First-principles data

## tetragonal ordered ZnSn₀.₅Ge₀.₅P₂ (No. 82), (101)-oriented surface, P-terminated, with Zn, P and Ge beneath, from the bulk band edges
r2SCAN meta-GGA results
VBM depth below vacuum: 5.4 eV

## tetragonal Na₂PdCl₄ (No. 130), (001)-oriented surface, PdCl₄-terminated, with 4 Na beneath, from the bulk band edges
r2SCAN meta-GGA results
VBM depth below vacuum: 6.9 eV

## tetragonal RuIn₃ (No. 136), (100)-oriented surface, RuIn₂-terminated, with RuIn₂ beneath, from the bulk band edges
r2SCAN meta-GGA results
VBM depth below vacuum: 4.3 eV

## triclinic PdSe₆I₂ (No. 2), 2D slab, 4-layer
EV93 results
VBM depth below vacuum: 5.2 eV

## orthorhombic RbH₂OF (No. 62), (010)-oriented surface, 4.1 Å thick
HISS results
remark: doubtful: the cells may differ in a second way, such as a distortion that only some of them made, so their differences needn't come from the stated change
VBM depth below vacuum: 8.2 eV

## tetragonal Cs₂HgSnTe₄ (No. 121), (100)-oriented surface, 9.0 Å thick
DFT-LDA results
VBM depth below vacuum: 5.3 eV

## tetragonal Ra₂TeH₂ (No. 139), (101)-oriented surface, 4.2 Å thick
HSE06 hybrid DFT results
VBM depth below vacuum: 3.6 eV

## stannite-type CuZn₂InSe₄, (110)-oriented surface, Se-terminated, with 2 Zn beneath, from the bulk band edges
HSE06 hybrid DFT results
VBM depth below vacuum: 5.9 eV